Compound, Space group, Case, Functional, Result
CuCsSe, Cmcm, uniaxial [100] strain of +2.4%, r²SCAN+D4, lowest optical phonon at the zone centre (negative if imaginary) 20.98 cm⁻¹; mean electronic relative permittivity 4.076; long-wavelength refractive index (mean over directions) 2.019
CdBeGe2As4, I-42m, -, PET-OMat-S (machine-learned potential), lowest optical phonon at the zone centre (negative if imaginary) 63.96 cm⁻¹
Zn3InAu2, P-4m2, -, MACE-MPA-0 (machine-learned potential), lowest optical phonon at the zone centre (negative if imaginary) 37.27 cm⁻¹
Nb5Ti, Cmmm, at 10 GPa, DFT-r2SCAN, lowest optical phonon at the zone centre (negative if imaginary) 104.5 cm⁻¹
Mo4W2TaTi, P4/mmm, -, PET-MAD-S 1.6 (machine-learned potential), lowest optical phonon at the zone centre (negative if imaginary) 112.1 cm⁻¹
cubic ZrMgF6, -, -, DFT-PBEsol, lowest optical phonon at the zone centre (negative if imaginary) 23.81 cm⁻¹
TiTa2ZrB4, Pmm2, -, DFT-PBEsol, lowest optical phonon at the zone centre (negative if imaginary) 121.5 cm⁻¹; electron-phonon coupling constant λ 0.298; electrons' mean free path at 300 K 8.915 nm
Ir4Ti3HfY2, C222, uniaxial [100] strain of -1.6%, DFT-PBEsol, lowest optical phonon at the zone centre (negative if imaginary) 70.29 cm⁻¹
Ge5Si3C2, R3m, -, DFT-r2SCAN, lowest optical phonon at the zone centre (negative if imaginary) 59.79 cm⁻¹
Pb2CaSbBr2Cl, P4/mmm, -, PET-OMAD-S (machine-learned potential), lowest optical phonon at the zone centre (negative if imaginary) 19.79 cm⁻¹
AlGa4Ir4B, C2/m, -, DFT-r2SCAN, lowest optical phonon at the zone centre (negative if imaginary) 40.35 cm⁻¹
Cu5Ag, Pmmm, -, MACE-MPA-0 (machine-learned potential), lowest optical phonon at the zone centre (negative if imaginary) 74.13 cm⁻¹